First-principles data

compound & symmetry & theory & threshold energy for direct absorption of 1 per micrometer [eV] & computed absorption onset energy minus bandgap [eV] & threshold energy for direct absorption of 10 per micrometer [eV] & direct absorption coefficient at 589 nm [per μm] & photovoltaic efficiency limit of a 0.5 μm film from direct optical transitions [%] \\
\hline
CdZnF$_4$ & I4$_1$/a & r2SCAN shifted to the HSE06 gap & 6.06 & 0.18 & 6.77 & 0.00 & 0.0 \\
CsCmO$_2$ & P6$_3$/mmc & r2SCAN shifted to the HSE06 gap & 3.52 & 0.11 & 4.48 & 0.00 & 1.1 \\
BiKrF$_7$ & P2$_1$/c & r2SCAN+rVV10 shifted to the HSE06 gap & 4.90 & 0.16 & 5.16 & 0.00 & 0.0 \\
Rb$_4$Ca$_3$Cl$_{10}$ & I4/mmm & r2SCAN+rVV10 shifted to the HSE06 gap & 6.56 & 0.22 & 7.26 & 0.00 & 0.0 \\